Simulation summary

InB4P5 (R3m) by PBEsol => near-Fermi-level density of states (DOS, window half-width ≈ 0.2 eV) 0.162 states/eV per atom
Ca2AlWO6 (P21/c) by r2SCAN+U => effective electron mass in the b direction 1.2 m_0, electron effective mass along the a axis 1.8 m_0
NbPd2Pt4 (C2/m) by r2SCAN => average Bader charge of Nb 1.67 e, average Bader charge of Pd -0.20 e, average Bader charge of Pt -0.32 e
Ba4SnSb4 (P42/nmc) by r2SCAN+rVV10 => square root of the c-axis mean-square displacement (MSD) of Ba at 298 K 0.130 Å, rms thermal displacement of Ba atoms normal to the c axis at 298 K 0.123 Å, square root of the c-axis mean-square displacement (MSD) of Sn at 298 K 0.104 Å, rms thermal displacement of Sn atoms normal to the c axis at 298 K 0.110 Å, square root of the c-axis mean-square displacement (MSD) of Sb at 298 K 0.128 Å, rms thermal displacement of Sb atoms normal to the c axis at 298 K 0.120 Å
Ta2WMn5Al (Imma) by r2SCAN => shear modulus 117 GPa, Young's modulus 277 GPa
SrCuCrS3 (P21/m) by r2SCAN => E above hull 31 meV per atom, energy of cohesion 4.32 eV atom⁻¹, density 4.33 g/cc
Tl9YTe6 (I4/m) by r2SCAN+rVV10 => E above hull 0.0 meV per atom, energy of cohesion 3.11 eV atom⁻¹, density 8.64 g/cc, ΔH_f (incl. SOC) -0.514 eV atom⁻¹
wurtzite BeO (P63mc), -1.5% biaxial strain in the (11-20) plane by r2SCAN => energy difference ΔE with respect to the unstrained lattice 5.338 meV per atom, mean in-plane stress (negative in compression) -7.887 GPa